DFT results

Compound  Space group  Theory  Remark  Energy of formation [eV per atom]
Ba8Sb3PI4  R-3m  r2SCAN+rVV10  -  -1.67
Ba2EuO4  I4/mmm  r2SCAN  -  -2.75
MnFe  Pm-3m  r2SCAN  -  0.13
Mg5Au3In  P63/mcm  r2SCAN  -  -0.45
RhAl3S6  R-3  rev-vdW-DF2  doubtful: it includes the strain energy of another functional's geometry  -1.05
TaRh2Pt3  Fddd  r2SCAN  -  -0.48
Ca4BiTe2Br  P2  HSE06  -  -1.63
CaLa3NiPd11  Fmm2  r2SCAN  -  -0.68
ZnSnF6  Fm-3m  r2SCAN  -  -2.67
Ba2La2Si2O9  P21/c  r2SCAN  -  -3.42
Ti2GeC MAX phase  P63/mmc  r2SCAN  -  -0.89
Ti3Fe2Rh3Sn3  Imm2  r2SCAN  -  -0.55
C12H24As2Te2  P-1  vdW-DF-cx  doubtful: it includes the strain energy of another functional's geometry  0.02
Sn2Zn2Se3Te  C2  PBEsol  -  -0.37
La3Ge3Si2  Cmcm  r2SCAN  -  -0.73
Sc4RhCo2Ag  R-3m  HSE06  -  -0.39
KAg2GaF6  P21/c  r2SCAN  -  -2.27
Ag3RhCl8  C222  r2SCAN+rVV10  -  -0.70
cesium aluminum tungstate (CsAlW2O8)  P-3m1  r2SCAN  -  -2.56
Gd4Au2O9  Pbcn  r2SCAN  -  -2.61
HfCu2Zn10  Fmmm  r2SCAN  -  -0.14
CuHg  Pm-3m  r2SCAN+rVV10  -  0.15
Ti8Ga2C3N3  P-3m1  r2SCAN  -  -1.29
CsCrW2O8  P-3m1  r2SCAN+U  -  -2.28
ordered Hf0.5Zr2.5Zn2  P4/mmm  r2SCAN  -  -0.24
BiHfZr2N4  P2/m  PBEsol  -  -1.05
La2Rh4AuSn3  P-4m2  r2SCAN  -  -0.73
Sr3ScSn12  P4/mmm  r2SCAN  -  -0.34
K2Pa2PuTe6  C2/m  r2SCAN+rVV10  -  -1.23
Ti3W4C7  P63/mmc  r2SCAN  -  -0.55
In3Ga3As2Sb4  Pmm2  LDA  doubtful: it includes the strain energy of another functional's geometry  -0.12
V3S2Se4  P3m1  r2SCAN+D3(BJ)  -  -0.90